* HoBi2O4Br (No. 123): r2SCAN meta-GGA entropy of lattice vibrations at 50 K 28.8 J/(mol K), entropy of lattice vibrations at 100 K 80.0 J/(mol K), entropy of lattice vibrations at 200 K 164.8 J/(mol K), entropy of lattice vibrations at 298 K 228.8 J/(mol K), entropy of lattice vibrations at 600 K 356.8 J/(mol K), entropy of lattice vibrations at 1000 K 456.0 J/(mol K)
* Ag6MnGeS8 (No. 216): r2SCAN meta-GGA entropy of lattice vibrations at 50 K 125 J/(mol K), entropy of lattice vibrations at 100 K 261 J/(mol K), entropy of lattice vibrations at 200 K 469 J/(mol K), entropy of lattice vibrations at 298 K 611 J/(mol K), entropy of lattice vibrations at 600 K 878 J/(mol K), entropy of lattice vibrations at 1000 K 1080 J/(mol K)
* Cu3Si (Pm-3m): r2SCAN meta-GGA entropy of lattice vibrations at 50 K 8.4 J/(mol K), entropy of lattice vibrations at 100 K 35.6 J/(mol K), entropy of lattice vibrations at 200 K 86.4 J/(mol K), entropy of lattice vibrations at 298 K 122.0 J/(mol K), entropy of lattice vibrations at 600 K 189.2 J/(mol K), entropy of lattice vibrations at 1000 K 239.6 J/(mol K)
* ScFeGe (No. 189): r2SCAN meta-GGA entropy of lattice vibrations at 50 K 5.7 J/(mol K), entropy of lattice vibrations at 100 K 24.9 J/(mol K), entropy of lattice vibrations at 200 K 62.7 J/(mol K), entropy of lattice vibrations at 298 K 89.4 J/(mol K), entropy of lattice vibrations at 600 K 139.8 J/(mol K), entropy of lattice vibrations at 1000 K 177.6 J/(mol K)
* Na8SnSb4 (No. 227): r²SCAN+rVV10 entropy of lattice vibrations at 50 K 82 J/(mol K), entropy of lattice vibrations at 100 K 221 J/(mol K), entropy of lattice vibrations at 200 K 416 J/(mol K), entropy of lattice vibrations at 298 K 540 J/(mol K), entropy of lattice vibrations at 600 K 763 J/(mol K), entropy of lattice vibrations at 1000 K 927 J/(mol K)
* Cs2Pb(NO3)2Cl2 (No. 141): r2SCAN meta-GGA entropy of lattice vibrations at 50 K 90 J/(mol K), entropy of lattice vibrations at 100 K 202 J/(mol K), entropy of lattice vibrations at 200 K 343 J/(mol K), entropy of lattice vibrations at 298 K 436 J/(mol K), entropy of lattice vibrations at 600 K 620 J/(mol K), entropy of lattice vibrations at 1000 K 772 J/(mol K)
* ZnMnAlS4 (No. 74): r2SCAN meta-GGA entropy of lattice vibrations at 50 K 11.9 J/(mol K), entropy of lattice vibrations at 100 K 48.3 J/(mol K), entropy of lattice vibrations at 200 K 125.3 J/(mol K), entropy of lattice vibrations at 298 K 184.1 J/(mol K), entropy of lattice vibrations at 600 K 298.2 J/(mol K), entropy of lattice vibrations at 1000 K 386.4 J/(mol K)
* ZnScMo3O8 (No. 9): r²SCAN+U entropy of lattice vibrations at 50 K 13 J/(mol K), entropy of lattice vibrations at 100 K 53 J/(mol K), entropy of lattice vibrations at 200 K 151 J/(mol K), entropy of lattice vibrations at 298 K 239 J/(mol K), entropy of lattice vibrations at 600 K 433 J/(mol K), entropy of lattice vibrations at 1000 K 592 J/(mol K)
* Co7NiSi16 (Fm-3m): r2SCAN meta-GGA entropy of lattice vibrations at 50 K 14 J/(mol K), entropy of lattice vibrations at 100 K 82 J/(mol K), entropy of lattice vibrations at 200 K 290 J/(mol K), entropy of lattice vibrations at 298 K 473 J/(mol K), entropy of lattice vibrations at 600 K 854 J/(mol K), entropy of lattice vibrations at 1000 K 1152 J/(mol K)
* Bi2SnTe4 (R-3m): r²SCAN+rVV10 entropy of lattice vibrations at 50 K 76.3 J/(mol K), entropy of lattice vibrations at 100 K 170.8 J/(mol K), entropy of lattice vibrations at 200 K 284.2 J/(mol K), entropy of lattice vibrations at 298 K 352.1 J/(mol K), entropy of lattice vibrations at 600 K 473.2 J/(mol K), entropy of lattice vibrations at 1000 K 562.1 J/(mol K)
* samarium zirconate (Sm2Zr2O7) (No. 227): r2SCAN meta-GGA entropy of lattice vibrations at 50 K 23 J/(mol K), entropy of lattice vibrations at 100 K 70 J/(mol K), entropy of lattice vibrations at 200 K 167 J/(mol K), entropy of lattice vibrations at 298 K 248 J/(mol K), entropy of lattice vibrations at 600 K 416 J/(mol K), entropy of lattice vibrations at 1000 K 551 J/(mol K)
* RhBO3 (No. 167): r2SCAN meta-GGA entropy of lattice vibrations at 50 K 1.5 J/(mol K), entropy of lattice vibrations at 100 K 9.0 J/(mol K), entropy of lattice vibrations at 200 K 33.5 J/(mol K), entropy of lattice vibrations at 298 K 58.5 J/(mol K), entropy of lattice vibrations at 600 K 121.0 J/(mol K), entropy of lattice vibrations at 1000 K 177.5 J/(mol K)